First-principles data

Sn₂Bi₂Te₂S₃ in Cm, #8 by SevenNet-l3i5 (machine-learned potential) -> volume 31 Å³/atom